SiGe (#156)
functional: PBEsol
unit cell volume: 171.4 Å³
number of formula units Z: 4